ScRbGeBr$_2$Cl$_4$ (space group C2, #5) by r2SCAN -> orientationally averaged electronic relative permittivity ε$_r$,∞ 3.213, isotropically averaged refractive index n(λ → ∞) 1.792
ordered Sn$_{0.5}$Ge$_{0.5}$O$_2$ (space group I4$_1$md, #109), electrons in the conduction band by HSE06 + spin-orbit coupling -> Seebeck coefficient α for a doping density of 1e+18/cm³ at 600 K -404 μV/K, Seebeck coefficient α for a doping density of 1e+19/cm³ at 600 K -214 μV/K, Seebeck coefficient α for a doping density of 1e+20/cm³ at 600 K -70 μV/K
FePd3 (space group P63/mmc) by r2SCAN -> width of the hyperbolic frequency range 0.00 eV, average imaginary part of the interband relative permittivity (800–2500 nm) 40
GeS$_2$O$_6$ (space group P2$_1$/c, #14), fluorine incorporated on the oxygen sublattice (FO), site multiplicity 4, Wyckoff letter e, coordinates 0.3 0.72 0.59 by r2SCAN with HSE06 band edges -> number of unpaired spins in charge state +1 0.00, number of unpaired spins in charge state 0 1, number of unpaired spins in charge state -1 0.00
La$_3$O$_4$At (space group P4/mmm, #123) by r2SCAN -> convex hull distance ΔE$_{hull}$ 0.0 meV per atom, density 6.66 g cm⁻³, energy of formation including the spin-orbit interaction -3.379 eV per atom
ZnRh$_9$Mg$_2$ (space group P4/mmm, #123) by r2SCAN -> mean Bader atomic volume of magnesium 4.8 Å³, mean Bader atomic volume of rhodium 16.5 Å³, mean Bader atomic volume of zinc 10.2 Å³
VYOSe$_2$ (space group C2/m, #12) by AM05+U -> net spin moment 0.41 μB/atom
Mn$_2$NdBaO$_6$ (space group P4/mmm, #123) by r2SCAN+U (remark: metallic, and in good metals electrons carry most of the heat) -> Pugh's ductility index (B/G) 1.67, v$_l$ 6.82 km s⁻¹, v$_t$ 3.93 km s⁻¹, average sound speed v$_{avg}$ 4.37 km s⁻¹, Debye temperature T$_D$ 571 K, minimum lattice thermal conductivity κ$_{min}$ 1.6 W m-1 K-1
Sr$_4$LaO$_{10}$B$_3$ (space group Cm, #8) by r2SCAN -> calculated E$_g$ 4.62 eV
As$_9$SeS$_5$ (space group Cm, #8) by rev-vdW-DF2 (remark: doubtful: a label or description may not fit the structure that was computed) -> mixing energy relative to As$_3$Se$_2$ and As$_3$S$_2$ in the R$\bar{3}$m structure 0.271 meV per atom
CrBiGeO$_6$ (space group P4$_2$nm, #102), T = 600 K by r2SCAN+U -> ω at 50% κ$_{ph}$ accumulation 73 cm⁻¹, ω at 90% κ$_{ph}$ accumulation 173 cm⁻¹
Bi$_2$La$_4$N (space group I4/mmm, #139) by r2SCAN+rVV10 -> net spin moment 0.29 μB/atom
GaSbS$_3$ (space group Pnma, #62) by r2SCAN+rVV10 shifted to the HSE06 gap -> calculated absorption onset energy minus bandgap 0.20 eV, photon energy at which the direct absorption coefficient reaches 10 μm⁻¹ 3.10 eV, linear absorption coefficient (direct transitions, 589 nm) 0.00 per μm, theoretical maximum power conversion efficiency of a 0.5 μm thick solar cell from direct absorption 12.5 %
TaPt$_3$–CdTe(001) interface by r2SCAN -> interfacial energy 1.19 J m⁻²
Bi$_2$Ge$_2$Se$_5$ (space group P$\bar{3}$m1, #164), holes by HSE06 + spin-orbit coupling -> Seebeck coefficient α for a doping density of 1e+19/cm³ at 900 K 319 μV/K, Seebeck coefficient α for a doping density of 1e+20/cm³ at 900 K 296 μV/K, Seebeck coefficient α for a doping density of 1e+21/cm³ at 900 K 125 μV/K
SrPd2ZnGa (space group I-4m2) by r2SCAN -> width of the hyperbolic frequency range 0.00 eV, average imaginary part of the interband relative permittivity (800–2500 nm) 35